DFT results

compound; symmetry; system; method; remark; result; expt.
intermetallic La4Ru2Ag5; P2/m; -; r2SCAN; -; "real part of the dielectric constant at a wavelength of 633 nm -1.8; ε″(633 nm) 20"; -
ordered Ta0.5Nb0.5Bi; Pmm2; +1% biaxial strain in the (010) plane; HISS; -; "elastic strain energy 0.950 meV atom⁻¹; average in-plane normal stress (+ tensile, − compressive) 1.109 GPa"; -
intermetallic VPd8Pt2; C2/m; -; r2SCAN; -; mean atomic volume 15 Å3/atom; -
intermetallic AlZrIn6; P4/mmm; -; optB88-vdW; doubtful: it includes the strain energy of another functional's geometry; heat of formation 0.0 eV atom⁻¹; -
MgFeVMo3O14; P21; -; r2SCAN+U; -; separation of the two highest valence bands in the VBM spin channel 0.11 eV; -
FePS; Pmn21; -; r2SCAN; -; worst-axis resistivity scaling figure of merit ρ0 × λ 247 ×10⁻¹⁶ Ω m²; -
SbTe3Se2; Pm; -; PET-OMAD-S (machine-learned potential); -; heat of formation -0.1 eV atom⁻¹; -
Ca3Al2O6; R3c; temperature: 300; Boltzmann equation in r2SCAN; -; "orientationally averaged κ_lat at 300 K from r2SCAN 1.55 W/(m·K); smallest principal value of the lattice thermal conductivity tensor at 300 K from the Boltzmann transport equation with r²SCAN 1.51 W/(m·K); κL,max/κL,min at 300 K (r2SCAN, BTE) 1.07; average phonon linewidth-to-frequency ratio at 300 K from the Boltzmann transport equation with r2SCAN 4.65 %; off-diagonal share of the lattice thermal conductivity at 300 K from r2SCAN Boltzmann transport 64.83 %"; -
rubidium calcium uranium bromide RbCaUBr6; P-31c; -; r2SCAN+U; -; mean atomic volume 41 Å3/atom; -
calcium iron rhodium germanide CaFeRhGe2; I-4m2; -; r2SCAN + spin-orbit coupling; -; "MAE density 0.24 MJ/m³; MCA energy 0.13 meV per magnetic atom"; -
P-3m1 Ta2C(0001) on P-31m Ta2N(0001), fit 2; -; -; r2SCAN+rVV10; -; "W_sep 6.48 J/m^2; shortest interfacial contact distance 2.89 angstrom; work function of Ta2C minus that of Ta2N 0.141 eV"; -
titanium silver carbide Ti2AgC; P63/mmc; -; r2SCAN; -; "lightness in the CIE L*a*b* color space 72; CIE 1976 a* coordinate 2; b* coordinate in CIELAB colour space 3; C*ab 3"; -
ordered NbAs0.5P0.5; C2; Ti_Nb defect (site 3 of 5), 1 in 16; TM; doubtful; theoretical HOMO-LUMO energy gap ΔEHL 0.000 eV; -
iron scandium sulfide Fe2Sc2S5; Cmc21; -; r2SCAN; -; "calculated density 3.90 g/cm3; E_hull (compound itself excluded from the hull) 188 meV atom⁻¹; crystal binding energy relative to isolated atoms 4.85 eV atom⁻¹"; -
intermetallic Ni2Pd3; C2/c; -; PBEsol+DMFT at 600 K with a fixed double counting, paramagnetic; -; "band gap of the paramagnetic state from DMFT 0.0 eV; largest DMFT instantaneous local moment m_inst along the spin quantisation axis 1.06 μ_B; DMFT long-time local moment along one axis in the paramagnetic state, maximum over sites 0.70 μ_B"; -
C7H6K3N3O4PbS3; P21/m; -; r2SCAN+rVV10; -; "m*_DOS (electrons) 2.9 m₀; Nc at 300 K 1.2e+20 cm^-3; energy of the next conduction band above the lowest one 0.00 eV; hole effective mass mp* 4.5 m₀; hole density-of-states effective mass 6.4 m₀; effective density of states in the valence band at 300 K 4e+20 cm^-3"; -
CeNiPuO6; P-31c; -; r2SCAN+U; -; "conduction-band effective mass parallel to the ab plane 21 m₀; effective electron mass in the c direction 9.6 m₀"; -
titanium tantalum molybdenum oxide TiTaMoO6; P-31c; -; r2SCAN+U; -; "stiffness coefficient c11 389 GPa; stiffness coefficient c12 170 GPa; stiffness coefficient c13 131 GPa; stiffness coefficient c33 216 GPa; stiffness coefficient c44 115 GPa; stiffness coefficient c15 27.0 GPa"; -
strontium palladium phosphide SrPdP; Pmc21; -; r2SCAN; -; "energy above the hull (EAH) 17 meV atom⁻¹; crystal binding energy relative to isolated atoms 4.19 eV atom⁻¹; calculated density 5.66 g/cm3"; -
BiTeI (bismuth telluroiodide); P3m1; -; HSE06; -; NAC-corrected ω_max at Γ 156 cm^-1; -
SiSe2 (silicon diselenide); P21/c; Si_Se defect, site 4e at 0.16 0.03 0.2; r2SCAN+rVV10 with HSE06 band edges; -; "E_ZPL (hole capture, initial charge -1) 2.06 eV; relaxation energy for hole capture in charge state -1 0.57 eV; average phonon energy ⟨ħω⟩ for hole trapping at a defect of charge -1 26 meV; classical activation barrier to radiationless hole capture at a centre of charge -1 0.99 eV; vertical emission energy for radiative hole capture by the -1 state 1.50 eV; free-to-bound emission linewidth at 300 K (hole capture in charge state -1) 0.42 eV"; -
Ni2Ga3 deposited on InGaAs2(001); -; -; r2SCAN with HSE06 band edges; this method failed its lab check; "n-SBH -0.05 eV; p-SBH 0.57 eV"; -
intermetallic HfZrMoIr; F-43m; (110) slab, 11.5 Å film; r2SCAN+SOC; -; theoretical band gap 0.0 eV; -
intermetallic Ba7SrPt3; Cm; -; r2SCAN+rVV10; -; DOS at the Fermi level 0.57 per eV per atom; -
Mo2N; I41/amd; dilute B solute on N's site; r2SCAN; -; "dissolution energy at saturation 1.19 eV; volume change 2.3 Å³ per solute atom"; -
K2TiS3; C2/c; electrons; r2SCAN + spin-orbit coupling; -; "maximum power factor divided by relaxation time at 300 K 18 ×10¹⁰ W/(m K² s); maximum power factor divided by relaxation time at 600 K 25 ×10¹⁰ W/(m K² s); maximum power factor divided by relaxation time at 900 K 28 ×10¹⁰ W/(m K² s)"; -
bismuth indium sulfide Bi3In3S8; R-3m; electrons; r2SCAN + spin-orbit coupling; The undoped crystal's own electrons and holes change the coefficient by 10 μV/K or more up to 10²⁰ per cm³ at 300 K, up to 10²¹ at 600 K and up to 10²¹ at 900 K, and the second set's often at heavier doping and lower temperature too. Those values hang on the overlap, and on giving electrons and holes the same relaxation time. r2SCAN can close a real gap. HSE06 gives these bands no gap; "maximum power factor divided by relaxation time at 300 K 0.12 ×10¹⁰ W/(m K² s); maximum power factor divided by relaxation time at 600 K 0.31 ×10¹⁰ W/(m K² s); maximum power factor divided by relaxation time at 900 K 0.53 ×10¹⁰ W/(m K² s)"; -
Sc2(HPO3)3; P63/m; (10-10) surface, ending in H over P, from the bulk band edges; r2SCAN; -; CBM depth below vacuum 2.2 eV; -
Cu2ZnSiTeS3; Cm; -; r2SCAN; signs depend on the cell's orientation; "linear electro-optic coefficient r51 -2.02 pm/V; linear electro-optic coefficient r13 -1.60 pm/V; linear electro-optic coefficient r53 -1.02 pm/V; linear electro-optic coefficient r33 -1.00 pm/V; linear electro-optic coefficient r31 -0.91 pm/V; linear electro-optic coefficient r11 -0.58 pm/V"; -
palladium selenide Pd8Se; P-62m; -; r2SCAN; -; "worst-axis resistivity scaling figure of merit ρ0 × λ 24.3 ×10⁻¹⁶ Ω m²; spin polarisation of the current -6 %"; -
intermetallic TaRh; Cmcm; -; HSE06; -; theoretical band gap 0.0 eV; TaRh (phase not stated): band gap = 0 eV (a metal, no gap)
KPr(SeO4)2; P21/c; -; r2SCAN; -; bulk elastic modulus 41 GPa; -